Calculated properties

crystal & space group & system & method & remark & result \\
\hline
Ca2AuZn3Al4 & P-4m2 & - & DFT-r2SCAN & - & absorption cross section per unit volume of a small sphere in water from 400 to 700 nm 17 μm²/μm³; absorption cross section per unit volume of a small sphere in water from 700 to 1350 nm 6.2 μm²/μm³ \\
ZrCaTeO₆ & P312 & H on the O site (H_O), site fraction 1/18 & vdW-DF2 & doubtful: it includes the strain energy of another functional's geometry & substitutional energy 3.81 eV \\
intermetallic Ti₈Co₃Ag & P4/mmm & - & EAM (force field) & without LO-TO splitting & highest Γ-point phonon frequency 293 cm⁻¹ \\
YSe₂Cl₂ & C2/m & - & r2SCAN+rVV10 & - & hole DOS effective mass 4.8 mₑ; 300 K effective density of valence-band states NV 2.7e+20 cm^-3; VB1–VB2 splitting 0.65 eV \\
protactinium zirconium sulfide Pa₈ZrS₁₇ & C2/m & - & DFT-r2SCAN & - & N_6d(EF) of Pa in states/(eV·Pa atom) 0.17; N_5f(EF) of Pa in states/(eV·Pa atom) 1.79; N_4d(EF) of Zr in states/(eV·Zr atom) 0.40; N_3p(EF) of S in states/(eV·S atom) 0.036 \\
C₁₆H₁₂N₄S₂ & P1̄ & - & r2SCAN+rVV10 & - & average atomic basin volume of carbon from Bader analysis 10.0 Å^3; average atomic basin volume of hydrogen from Bader analysis 5.4 Å^3; average atomic basin volume of nitrogen from Bader analysis 15.3 Å^3; average atomic basin volume of sulfur from Bader analysis 32.1 Å^3 \\
strontium technetium oxide SrTcO₃ & C2/m & (100) slab, 12.2-Å-thick slab & DFT-PBEsol & - & CBM depth below vacuum 3.12 eV \\
Cs2AgF4 & Cmce & - & DFT-r2SCAN & - & frequency of the highest phonon mode 436 cm⁻¹; highest longitudinal-optic mode frequency at the Brillouin zone centre 436 cm⁻¹; arithmetic mean of the phonon frequencies 157 cm⁻¹; ΘD from the first moment of the phonon DOS 301 K; largest gap in the vibrational density of states (VDOS) 59 cm⁻¹; zero-point energy (ZPE) 29.2 meV/atom \\
Ni2Cu3Au4 & C2/m & - & DFT-r2SCAN & - & reflectivity at 450 nm 56 %; reflectivity at 550 nm 62 %; reflectivity at 633 nm 66 %; reflectivity at 650 nm 66 % \\
sodium europium bismuth antimonide Na₃Eu₃Bi₂Sb & P6̄2m & - & r2SCAN+rVV10 & - & number of electrons in occupied 5d states per Eu atom 1.3; number of electrons in occupied 4f states per Eu atom 7.0; occupied Eu 4f band center relative to the valence band maximum -0.18 eV; number of electrons in occupied 6s states per Bi atom 1.6; occupied Bi 6s band center relative to the valence band maximum -10.61 eV; number of electrons in occupied 6p states per Bi atom 4.0 \\
C₁₈H₂₆K₂N₂O₄S₄ & P1̄ & - & r2SCAN+rVV10 & - & hole effective mass at 3° from the a axis 5.5 mₑ \\
holmium copper sulfide HoCuS₂ & Pnma & vacancy on the Ho sublattice (V_Ho), under the most favorable growth conditions for the defect & r2SCAN with HSE06 band edges & - & formation energy at the VBM for charge state -3 4.92 eV \\
(110) intermetallic PdCuZnAl surface & P4mm & 6.4-Å-thick slab & DFT-r2SCAN & - & work function φ 4.67 eV \\
intermetallic LaZn₁₂Al & Fm3̄c & spin-orbit: if heavy & DFT-r2SCAN & - & r2SCAN electron-phonon resistivity at 300 K in the lowest-resistivity direction, including any SOC correction 23.16 uOhm cm; maximum-to-minimum directional resistivity ratio from r2SCAN with any spin-orbit coupling correction 1.00; phonon-limited resistivity at 77 K from the Ziman formula (r2SCAN, including any spin-orbit correction) 4.21 uOhm cm; phonon-limited TCR at 300 K (r2SCAN, including any SOC correction) 0.354 % per K; electron transport relaxation time τtr at 300 K (Drude model, r2SCAN, incl. any SOC correction) 12.3 fs; plasma frequency (r2SCAN, with any SOC correction) 4.15 eV \\
Ga₂In₂AsP₃ & C2 & - & DFT (LDA) & - & mixing energy relative to InGaP₂ and InGaAs₂ in the I4̄2d structure 2.899 meV/atom \\
CdRb₂Br₂Cl₂ & I4/mmm & - & r2SCAN+rVV10 & - & in-plane electron effective mass m*ab 0.41 mₑ; effective electron mass in the c direction 0.68 mₑ \\
zinc beryllium selenide ZnBeSe₂ & P4̄m2 & hole-type charge carriers & HSE06 + spin-orbit coupling & - & maximum power factor per unit relaxation time (PF/τ) at 300 K 6.6 ×10¹⁰ W/(m K² s); maximum power factor per unit relaxation time (PF/τ) at 600 K 24 ×10¹⁰ W/(m K² s); maximum power factor per unit relaxation time (PF/τ) at 900 K 50 ×10¹⁰ W/(m K² s) \\
BaPd4F12 & Im-3m & - & DFT-r2SCAN & - & mean Bader charge on barium atoms 1.74 e; mean Bader charge on palladium atoms 1.50 e; mean Bader charge on fluorine atoms -0.64 e \\
NpCs₂I₂Br₄ & I4/mmm & 237Np nuclear gamma resonance (NGR) spectrum & DFT-r2SCAN & - & Np isomer shift relative to NpAl₂ -1 mm/s \\
V₆O₇F₅ & P1 & - & r2SCAN+U & - & hole effective mass at 6° from the a* axis 1.3 mₑ; hole effective mass at 3° from the normal to the ab plane 3.6 mₑ; mh* (5° from b) 4.3 mₑ \\
Hf₂NbTe₃SSe₂ & Cm & - & r2SCAN+D3(BJ) & - & V/N 26.4 Å³ per atom \\
filled skutterudite Ru₄NdP₁₂ & - & - & DFT-r2SCAN & - & plasma frequency ωp 1.57 eV; root-mean-square Fermi velocity 2.21 ×10⁵ m/s; ρλ 52.4 ×10⁻¹⁶ Ω m² \\
tungsten trioxide & P4̄2₁m & -2.25% (100) biaxial strain, out-of-plane dimension fixed & PET-OMat-S (machine-learned potential) & doubtful & E(ε) − E(0) 16.77 meV/atom; mean in-plane stress (negative in compression) -8.679 GPa \\
intermetallic Sc₄CuAg₃ & P4/mmm & - & DFT-r2SCAN & metallic, and in good metals electrons carry most of the heat & B/G 2.49; compressional wave velocity 4.76 km s⁻¹; transverse elastic wave velocity vt 2.43 km s⁻¹; average speed of sound 2.73 km s⁻¹; Debye characteristic temperature 303 K; glass limit of κ_lat 0.75 W/m·K \\